DFT results

Within r2SCAN, rhombohedral Sc4Pd2Zn (R-3m) is found to have a Sc–Pd nearest-neighbor distance of 2.78 angstrom and a Sc–Zn nearest-neighbor distance of 2.87 angstrom.
Within OFR2, tetragonal Ti2Co5NiAl4 (I4/mmm) is found to have a N(E) within ~0.4 eV of E_F of 0.679 states/eV per atom.
Within an estimate of the branch point (r2SCAN+rVV10), trigonal TeO3 (P-31c) is found to have an E_CNL − E_V of 3.03 eV.
orthorhombic Y4PdAu3 (Pmm2) was studied in r2SCAN, where its partial DOS of Y 4d states at E_F per eV and Y atom equals 0.88, its partial DOS of Pd 4d states at E_F per eV and Pd atom equals 0.074 and its partial DOS of Au 5d states at E_F per eV and Au atom equals 0.044.
tetragonal Zr2Sn5Te2 (I4/mmm) was studied in r2SCAN, where its magnetic moment equals 0.00 μB per atom.
Within r2SCAN, L10 FePd is found to have an electric field gradient (EFG) V_zz at iron nuclei of 3.53 ×10²¹ V/m² and a Fe-site field-gradient asymmetry parameter of 0.00.
rhombohedral Cu3V4Te8 (R3m) was studied in r2SCAN, where its Cu–Te nearest-neighbor distance equals 2.52 angstrom and its V–Te nearest-neighbor distance equals 2.69 angstrom.
Within r2SCAN, orthorhombic TiCu2 (Cmcm) (temp. 300 K) (remark: metallic, and in good metals electrons carry most of the heat; the lattice part leaves out scattering by electrons, so may be too high) is found to have a lattice thermal conductivity along the a axis of 8.9 W/(m·K), a phonon thermal conductivity along b of 8.6 W/(m·K) and a c-axis lattice thermal conductivity of 7.7 W/(m·K).
Within HSE06, LaNa3S3 (R-3) is found to have a calculated minimum direct band gap of 4.122 eV and a median of the optical transition energies of 6.856 eV.
tetragonal Cu2GaAlTe4 (I-42m) was studied in r2SCAN+SOC (remark: The undoped crystal's own electrons and holes change the coefficient by 10 μV/K or more up to 10¹⁸ per cm³ at 600 K and up to 10¹⁹ at 900 K, and the second set's often at heavier doping and lower temperature too. Those values, of which some even have their sign reversed, hang on the gap, and on giving electrons and holes the same relaxation time. r2SCAN usually makes a gap too narrow. HSE06 gives these bands a gap of 0.88 eV), where its intrinsic Seebeck coefficient at 300 K with DOS scattering equals -350 μV/K, its intrinsic Seebeck coefficient at 600 K with DOS scattering equals -269 μV/K and its intrinsic Seebeck coefficient at 900 K with DOS scattering equals -204 μV/K.
The nitrogen-nitrogen pair (N_{O}–N_{O}) in hexagonal La2O3 (P-3m1) was studied in PBE0 (remark: a level of N_O–N_O may be missing), where its trap level E_t − E_v (3+/2+) equals 2.77 eV and its trap level E_t − E_v (2+/2−) equals 3.40 eV.
RbKHgSb (P-3m1) was studied in LAK (remark: doubtful: it includes the strain energy of another functional's geometry), where its relative energy vs. the P-6m2 polymorph equals -4.35 meV atom⁻¹.